Simulation summary

1. GeHPO3·H2O in P1: r²SCAN, static, by perturbation theory powder-averaged static d 1.34 pm/V, largest static d for like polarisations 2.41 pm/V
2. KB4N4Cl in P3m1: r²SCAN, static, by perturbation theory powder-averaged static d 4.82 pm/V, largest static d for like polarisations 6.97 pm/V